DFT results

Crystal	Space group	Functional	Result
cubic Cu6ScO8 (copper scandium oxide)	Fm-3m, cubic	r2SCAN	copper 3d density of states at the Fermi energy per eV per copper atom 0.11; scandium 3d density of states at the Fermi energy per eV per scandium atom 0.009; oxygen 2p density of states at the Fermi energy per eV per oxygen atom 0.093
monoclinic Y5SiSe5	C2/m, monoclinic	r2SCAN+rVV10	yttrium 4d density of states at the Fermi energy per eV per yttrium atom 0.36; silicon 3p density of states at the Fermi energy per eV per silicon atom 0.084; selenium 4p density of states at the Fermi energy per eV per selenium atom 0.036
cubic Ba6Sr2RhPt intermetallic	Fm-3m, cubic	r2SCAN	barium 5d density of states at the Fermi energy per eV per barium atom 0.82; strontium 4d density of states at the Fermi energy per eV per strontium atom 0.91; rhodium 4d density of states at the Fermi energy per eV per rhodium atom 0.12; platinum 5d density of states at the Fermi energy per eV per platinum atom 0.070
W2Rh9Zn	P4/mmm	r2SCAN	tungsten 5d density of states at the Fermi energy per eV per tungsten atom 0.47; rhodium 4d density of states at the Fermi energy per eV per rhodium atom 0.66; zinc 3d density of states at the Fermi energy per eV per zinc atom 0.038